Computed values

Q: What does r2SCAN+rVV10 give for LiTlSrBr<sub>4</sub> (P2<sub>1</sub>/m)?
A: The V<sub>zz</sub>(Li) is -0.036 ×10²¹ V/m², the EFG asymmetry (Li) is 0.38, the modulus of the lithium nuclear quadrupole coupling e²Qq/h is 0.035 MHz, the highest nuclear quadrupole resonance frequency of lithium is 0.018 MHz, the V<sub>zz</sub>(Tl) is -6.72 ×10²¹ V/m² and the EFG asymmetry (Tl) is 0.86.

Q: What does r²SCAN give for LaFeNi (Imma)?
A: The V<sub>zz</sub>(La) is -6.08 ×10²¹ V/m², the EFG asymmetry (La) is 0.53, the modulus of the lanthanum nuclear quadrupole coupling e²Qq/h is 30.3 MHz, the highest nuclear quadrupole resonance frequency of lanthanum is 6.31 MHz, the V<sub>zz</sub>(Ni) is -2.53 ×10²¹ V/m² and the EFG asymmetry (Ni) is 0.10.

Task: estimate the r²SCAN result for Cs<sub>2</sub>RbPa<sub>2</sub>O<sub>7</sub> (I4/mmm).
Answer: V<sub>zz</sub>(Cs) 1.45 ×10²¹ V/m², EFG asymmetry (Cs) 0.00, modulus of the cesium nuclear quadrupole coupling e²Qq/h 0.120 MHz, highest nuclear quadrupole resonance frequency of cesium 0.026 MHz, V<sub>zz</sub>(Rb) -0.31 ×10²¹ V/m² and EFG asymmetry (Rb) 0.00

Q: What does r²SCAN give for NbAuZnGa (Pmmm)?
A: The V<sub>zz</sub>(Nb) is 0.98 ×10²¹ V/m², the EFG asymmetry (Nb) is 0.73, the modulus of the niobium nuclear quadrupole coupling e²Qq/h is 7.56 MHz, the highest nuclear quadrupole resonance frequency of niobium is 1.20 MHz, the V<sub>zz</sub>(Zn) is 4.39 ×10²¹ V/m² and the EFG asymmetry (Zn) is 0.44.

Q: What does r²SCAN give for TiNiB<sub>3</sub> (Cmcm)?
A: The V<sub>zz</sub>(Ti) is -1.77 ×10²¹ V/m², the EFG asymmetry (Ti) is 0.37, the modulus of the titanium nuclear quadrupole coupling e²Qq/h is 10.6 MHz, the highest nuclear quadrupole resonance frequency of titanium is 2.23 MHz, the V<sub>zz</sub>(Ni) is 2.57 ×10²¹ V/m² and the EFG asymmetry (Ni) is 0.44.

Task: estimate the r²SCAN result for CuInZrS<sub>3</sub> (Cmcm).
Answer: V<sub>zz</sub>(Cu) -0.28 ×10²¹ V/m², EFG asymmetry (Cu) 0.87, modulus of the copper nuclear quadrupole coupling e²Qq/h 1.50 MHz, highest nuclear quadrupole resonance frequency of copper 0.842 MHz, V<sub>zz</sub>(In) -1.96 ×10²¹ V/m² and EFG asymmetry (In) 0.62

Task: estimate the r2SCAN+rVV10 result for hexagonal lithium aluminum layered double hydroxide chloride.
Answer: V<sub>zz</sub>(H) 4.02 ×10²¹ V/m², EFG asymmetry (H) 0.05, modulus of the hydrogen nuclear quadrupole coupling e²Qq/h 0.278 MHz, highest nuclear quadrupole resonance frequency of hydrogen 0.212 MHz, V<sub>zz</sub>(Cl) -0.61 ×10²¹ V/m² and EFG asymmetry (Cl) 0.00

Q: What does r²SCAN give for Zr<sub>2</sub>RhIr<sub>3</sub>Si<sub>4</sub> (P-4m2)?
A: The V<sub>zz</sub>(Zr) is 4.75 ×10²¹ V/m², the EFG asymmetry (Zr) is 0.09, the modulus of the zirconium nuclear quadrupole coupling e²Qq/h is 20.2 MHz, the highest nuclear quadrupole resonance frequency of zirconium is 6.05 MHz and the EFG asymmetry (Rh) is 0.00.